DFT results

Task: estimate the hybrid DFT (HSE06) result for CaIn3 (space group Pm-3m).
Answer: unit cell volume 104.6 Å³, number of atoms in the cell 4 and volume per atom 26.15 Å³

Task: estimate the PET-MAD-S 1.6 (machine-learned potential) result for ordered Mg0.8Zn0.2O (space group I4/m).
Answer: unit cell volume (20 atoms) 187.0 Å³ and volume per atom 9.350 Å³

Task: estimate the DFT (r2SCAN) result for Cs2Cd6As5 (space group Imm2).
Answer: unit cell volume 764.9 Å³ and number of atoms in the cell 26

Task: estimate the SCAN+rVV10 result for Al2SeS (space group P2/m).
Answer: unit cell volume 188.2 Å³, number of formula units Z 2 and volume per atom 23.53 Å³

Q: What does DFT (r2SCAN) give for tau1-Fe3Al3Si2?
A: The unit cell volume (16 atoms) is 199.7 Å³ and the volume per atom is 12.48 Å³.

Task: estimate the r2SCAN+U+rVV10 result for Rb2CuMnCl6 (space group Cmcm).
Answer: unit cell volume 949.6 Å³, number of formula units Z 4 and volume per atom 23.74 Å³

Task: estimate the PET-OMat-S (machine-learned potential) result for Hf6Sn2As (space group P-62m).
Answer: unit cell volume (9 atoms) 191.7 Å³

Q: What does PBE+D3(BJ) give for NiAs-type aluminum phosphide (space group P63/mmc)?
A: The unit cell volume (Z = 2) is 62.56 Å³ and the volume per atom is 15.64 Å³.